Calculations on Ta2NbAsP2 (Amm2) with PET-MAD-S 1.6 (machine-learned potential) yield a cell volume (Z = 2) of 196.3 Å³. With MACE-MPA-0+D3(BJ) (machine-learned potential), we obtain for SnSi5C6 (P3m1) a cell volume of 134.6 Å³ and a number of formula units Z of 1. Calculations on ZnIn2Se4 (I-4) with PBE+D3(BJ) yield a cell volume of 372.1 Å³ and a number of formula units Z of 2. With DFT-r2SCAN, we obtain for V2Pd (P4/nmm) a cell volume (Z = 2) of 83.10 Å³. Calculations on Ca2PbSiO4I2 (P-1) with r2SCAN+rVV10 yield a cell volume (Z = 2) of 430.4 Å³ and a volume per atom of 21.52 Å³. Calculations on TaSi (Pnma) with HSEsol+SOC yield a cell volume (8 atoms) of 118.9 Å³ and a volume per atom of 14.86 Å³. With DFT-r2SCAN, we obtain for YPd4Si (Cmmm) a cell volume (Z = 2) of 203.0 Å³. With DFT-r2SCAN, we obtain for TaGa (Cmcm) a cell volume (8 atoms) of 129.4 Å³. Calculations on CsCoS2 (Immm) with PET-OMat-S (machine-learned potential) (remark: doubtful: it relaxed to a cell whose proportions differ from the given one's by over 8%) yield a cell volume (Z = 4) of 460.8 Å³. With LAK, we obtain for B2 CsBr a cell volume (2 atoms) of 80.70 Å³. With r2SCAN+rVV10, we obtain for Cs2Pd3Bi2 (C2/m) a cell volume of 433.6 Å³ and a number of formula units Z of 2. With DFT-PBEsol, we obtain for SrAg2SiS4 (I222) a cell volume of 338.3 Å³ and a number of formula units Z of 2. With DFT-PBEsol, we obtain for Fe3Au (Pm-3m) a cell volume (Z = 1) of 50.91 Å³. Calculations on GdAg2Zn (C2/c) with PET-OMat-S (machine-learned potential) yield a cell volume (Z = 4) of 333.9 Å³. Calculations on PbTi4O9 (C2) with MACE-MPA-0 (machine-learned potential) yield a cell volume of 401.9 Å³ and a number of atoms in the cell of 28. With DFT-r2SCAN, we obtain for In3C2 (Pmma) a cell volume (Z = 4) of 412.6 Å³. Calculations on Ti3MoCuNi (I4/mmm) with DFT-PBEsol yield a cell volume (24 atoms) of 339.8 Å³. With r2SCAN+D3(BJ), we obtain for SbSe2 (C2/m) a cell volume of 339.9 Å³ and a number of formula units Z of 4. With SevenNet-0 (machine-learned potential), we obtain for GaBiO4 (P3_121) a cell volume (Z = 3) of 289.5 Å³ and a volume per atom of 16.09 Å³. Calculations on PbSiO4 (P222_1) with MACE-MPA-0 (machine-learned potential) yield a cell volume of 227.5 Å³ and a number of formula units Z of 2. Calculations on SrPdF6 (R-3) with DFT-HSE06 yield a cell volume (hexagonal axes) of 400.6 Å³, a number of atoms in the cell of 24 and a volume per atom of 16.69 Å³. Calculations on ordered Sn0.1Ge0.3Si0.6 (Imm2) with DFT-r2SCAN yield a cell volume of 442.6 Å³, a number of atoms in the cell of 20 and a volume per atom of 22.13 Å³. Calculations on RhReAs2Te2 (P2_1) with r2SCAN+rVV10 yield a cell volume of 485.8 Å³ and a number of formula units Z of 4. With DFT-r2SCAN, we obtain for La3RuN (Pnma) a cell volume of 476.4 Å³, a number of atoms in the cell of 20 and a volume per atom of 23.82 Å³. Calculations on NiAlAs (F-43m) with DFT-r2SCAN yield a cell volume of 177.2 Å³ and a number of atoms in the cell of 12. Calculations on BaMnSbSe4 (P4/nbm) with DFT-r2SCAN yield a cell volume of 439.9 Å³ and a number of formula units Z of 2. Calculations on CoAlF5 (Immm) with MACE-MPA-0 (machine-learned potential) yield a cell volume of 167.9 Å³ and a number of formula units Z of 2. Calculations on SnSTe (P-6m2) with rev-vdW-DF2 yield a cell volume (Z = 2) of 156.6 Å³. With DFT-r2SCAN, we obtain for CuGaSiSe4 (Ama2) a cell volume (Z = 4) of 654.5 Å³ and a volume per atom of 23.38 Å³. Calculations on Lu2HfC2 (Immm) with DFT-PBEsol yield a cell volume (10 atoms) of 162.6 Å³. Calculations on BeZn4Se3Te2 (Imm2) with DFT-PBEsol yield a cell volume (20 atoms) of 466.6 Å³. With DFT-r2SCAN, we obtain for La2InN (Cmcm) a cell volume (16 atoms) of 390.7 Å³ and a volume per atom of 24.42 Å³.